Calculated properties

## Sc2InAlN4 in P4mm
PBEsol results
unit cell volume: 87.38 Å³
number of formula units Z: 1

## La2SbN in P2_1/m
r2SCAN results
cell volume V: 217.2 Å³
number of formula units Z: 2
volume per atom: 27.15 Å³

## CuLi2IrH6 in P-3m1
LDA results
conventional cell volume: 90.69 Å³
number of atoms in the cell: 10

## Ru3CuAl6 in Amm2
PBEsol results
volume of the conventional unit cell: 270.1 Å³
number of atoms in the cell: 20

## SrSnNbN3 in P4/nmm
r2SCAN results
volume of the conventional unit cell (Z = 2): 196.6 Å³

## CsK2RbI2Br2 in I-4m2
PBE results
volume of the unit cell (16 atoms): 766.0 Å³

## Gd3GaC in Pm-3m
PBEsol results
cell volume (5 atoms): 113.5 Å³

## Cs2TaCl6 in Fm-3m
PBE results
cell volume: 1186 Å³
number of atoms in the cell: 36

## LiBaInSb2 in I-4m2
r2SCAN results
volume of the conventional unit cell: 303.1 Å³
number of formula units Z: 2

## NaLaO2 in R-3m
r2SCAN results
unit cell volume (hexagonal axes, Z = 3): 191.5 Å³

## Ga3GeSe2 in Immm
HSE06 results
volume of the unit cell (12 atoms): 239.6 Å³

## ZrTiS2Se2 in Cm
rVV10 results
cell volume V: 555.3 Å³
number of formula units Z: 4
volume per atom: 23.14 Å³

## SnSiGeO6 in P1
PBEsol results
unit-cell volume (Z = 1): 129.6 Å³

## ZnTe in P4_2/mnm
HSE06 results
volume of the conventional unit cell (Z = 4): 244.3 Å³

## rutile SnO2 in P42/mnm
HSE06 results
conventional cell volume: 72.10 Å³
number of atoms in the cell: 6

## TiB in Pnma
HSE06+D3 results
unit cell volume: 80.24 Å³
number of atoms in the cell: 8